intermetallic Ag₅Al₃(100) surface [C2/m]; r²SCAN; γ_surf 0.89 J/m²
MgMoTeO₆ [P2₁2₁2]; HSE; computed band gap E_g 4.19 eV
intermetallic AgZn₈Ga₂ [C2/m]; r²SCAN; hyperbolic window width 0.00 eV; average interband ε₂ between 800 and 2500 nm 72
ordered ZnTe₀.₅S₀.₅ [Cm], Cr replacing Zn, Wyckoff position 2a (0, 0, 0); r2SCAN with HSE06 band edges; ε(0/+1) − E_v 0.31 eV; E_c − ε(0/+1) 1.79 eV; ε(−1/0) − E_v 1.50 eV; E_c − ε(−1/0) 0.60 eV
calcium yttrium molybdenum oxide (Ca₃Y₂MoO₉) [P3̄m1]; r²SCAN; ΔH_f -3.03 eV per atom
bismuth indium niobium oxide (BiInNbO₆) [P4₂nm]; r²SCAN (remark: has imaginary modes; without LO-TO splitting); highest optical phonon frequency at Γ 767 1/cm
Al2PuCmO6 [Cm]; r²SCAN; effective mass of holes at 2° to the ab-plane normal 3.0 m₀; hole band mass in a direction inclined at 2° to [100] 8.6 m₀; hole effective mass along b 9.0 m₀
a-Te-Ge-Se (24 at.% Ge and 19 at.% Se, balance Te); r2SCAN+rVV10 (remark: a learned potential made the glass); density 5.131 g/cm^3; modulus of elasticity in tension 19.430 GPa; ⟨CN⟩ 2.533; avg. bond length 2.603 Å; formation energy E_f -0.003 eV per atom
Ga2MoO6 [P42/mnm]; r2SCAN+rVV10; density 5.97 g/cm^3; decomposition energy ΔE_d (compound minus competing phases) 53 meV atom⁻¹; atomization energy per atom 5.31 eV per atom
ordered Sr₂.₅Ca₀.₅As₂ [Fdd2]; r2SCAN+rVV10; density 4.13 g/cm^3; atomization energy per atom 3.75 eV per atom
intermetallic CoInSn₄ [P4/mmm], at the lattice parameters of CoAuSn₄; LAK; computed band gap E_g 0.00 eV
CH₄N₂Te [P2₁2₁2]; HSE06+D3(BJ); m_e* 1.33 m₀
intermetallic BaCaSn [Pnma], Sn 3d core level, reference: white tin, in space group 141; r²SCAN; BE relative to the VBM 483.66 eV; shift in binding energy -1.24 eV; initial-state shift -1.59 eV; relaxation contribution to the binding energy shift 0.35 eV
Cs₂ThPbSeS₃ [Pm]; r²SCAN; ΔH_f -1.62 eV per atom
AgIn₃As₂Te₂ [P4̄m2]; TASK; m_e* 0.05 m₀
Cs3Gd(PO4)2 [P21]; HSE; computed band gap E_g 6.18 eV